First-principles data

| crystal | symmetry | method | result |
|---|---|---|---|
| inverse spinel magnesium orthostannate (Mg2SnO4) | Imma, No. 74 | r²SCAN | S_vib(50 K) 3.5 J/(mol K); S_vib(100 K) 18.9 J/(mol K); S_vib(200 K) 63.7 J/(mol K); S_vib(298 K) 109.2 J/(mol K); S_vib(600 K) 212.8 J/(mol K); S_vib(1000 K) 297.5 J/(mol K) |
| Al3P2Sb | Imm2 | r²SCAN | frequency of the lowest Γ-point optical mode (negative values denote imaginary frequencies) 95.35 1/cm; linear CTE α_avg (300 K) 3.830 10⁻⁶/K; Grüneisen parameter at 300 K 0.576; Cp(300 K) 128.16 J/(mol K); S at 298.15 K 145.50 J/(mol K) |
| B3As2Sb | P3m1, No. 156 | r²SCAN | S at 298.15 K 103.92 J/(mol K) |
| Lu3Pd2Ga9 | Immm, No. 71 | r²SCAN | E_hull 0.0 meV/atom; cohesive energy (E_coh) 3.98 eV per atom; N(EF) 0.16 per eV per atom; bare Sommerfeld coefficient 5.5 mJ/(mol K²); D_calc 9.33 g cm⁻³ |
| barium zincate (BaZnO2) | P3121, No. 152 | r²SCAN | S_vib(50 K) 12.4 J/(mol K); S_vib(100 K) 37.6 J/(mol K); S_vib(200 K) 81.6 J/(mol K); S_vib(298 K) 114.0 J/(mol K); S_vib(600 K) 178.4 J/(mol K); S_vib(1000 K) 228.0 J/(mol K) |
| Fe3CoMn2 | C2/m, No. 12 | PBEsol+DMFT | electronic heat capacity coefficient 49.068 mJ/(mol K²) |
| YHfGe2N5 | Pnma, No. 62 | PET-MAD, harmonic, on a structure that the potential relaxed and DFT didn't | first phononic band gap edge ratio from a machine-learned interatomic potential (upper/lower, 1 when there is no gap) 1; zero-point energy from a machine-learned potential 74.7 meV/atom; vibrational entropy at 298 K from a machine-learning potential 157.5 J/(mol K) |
| Pd8Zn2In | C2/m, No. 12 | r²SCAN | E_hull 25 meV/atom; cohesive energy (E_coh) 3.89 eV per atom; N(EF) 0.34 per eV per atom; bare Sommerfeld coefficient 8.9 mJ/(mol K²); D_calc 11.03 g cm⁻³ |